Simulation summary

formula	space group	method	remark	formation energy from the elements [eV atom⁻¹]
Pt3Zn2Al	Cmmm, no. 65	r²SCAN	-	-0.8
LaPt3Sn	P4mm	r²SCAN	-	-0.9
Ca4HgPb2	R-3m, no. 166	MS2	doubtful: it includes the strain energy of another functional's geometry	-0.6
Pd14PtTe	Amm2, no. 38	r²SCAN	-	0.0
LaSrPdAg	Amm2, no. 38	LAK	doubtful: it includes the strain energy of another functional's geometry	-0.4
Si5Ge	P3m1, no. 156	GGA-PBEsol	-	0.0
Y2Ni5Si3	Ibam	r²SCAN	-	-0.7
Rb2NaLiZn2O4	Cm	DFT-LDA	doubtful: it includes the strain energy of another functional's geometry	-1.6
Lu2Zr2Ag	I4/mmm	HSE	-	0.0
ZrCu2As2	Pnma	r²SCAN+rVV10	-	-0.5
Cs3TbDy2Se6	C2/m, no. 12	r²SCAN+rVV10	-	-2.0
ZrPd3Hg4	I4/mmm, no. 139	rSCAN	doubtful: it includes the strain energy of another functional's geometry	-0.1
La2Cu4AsP3	P-4m2	r²SCAN	-	-0.8
InPa3O8	R-3m, no. 166	r²SCAN+rVV10	-	-3.4
L12 NbZn3	Pm-3m	r²SCAN	-	-0.2
Be2SiSe4	I-42m	r²SCAN	-	-0.7